Hg2MgO3 in P3m1, #156 by DFT (PBEsol) (remark: without LO-TO splitting) → maximum zone-center phonon frequency (no LO-TO splitting) 576 1/cm